Computed values

PBEsol gives CaCdCu in P4/nmm a volume of the conventional unit cell of 132.7 Å³ and a number of atoms in the cell of 6.
rVV10 gives Ge2Se6Te in C2/m a volume of the conventional unit cell (18 atoms) of 456.4 Å³.
r2SCAN predicts that Na2CoO3 in Cmcm has a volume of the conventional unit cell of 376.1 Å³, a number of atoms in the cell of 24 and a volume per atom of 15.67 Å³.
r2SCAN gives NiAs-type IrSn a volume of the conventional unit cell of 77.76 Å³, a number of formula units Z of 2 and a volume per atom of 19.44 Å³.
r2SCAN predicts that L12 MgPt3 has a volume of the conventional unit cell of 60.64 Å³, a number of formula units Z of 1 and a volume per atom of 15.16 Å³.
vdW-DF-cx gives ilmenite-type sodium niobate a volume of the conventional unit cell (hexagonal axes) of 390.7 Å³ and a number of atoms in the cell of 30.
PET-OMat-S (machine-learned potential) gives Al2CoNi in Pm a volume of the conventional unit cell (Z = 3) of 142.1 Å³ and a volume per atom of 11.84 Å³.
SevenNet-0 (machine-learned potential) gives Au2CdGeS3Se in Cm a volume of the conventional unit cell of 398.4 Å³ and a number of atoms in the cell of 16.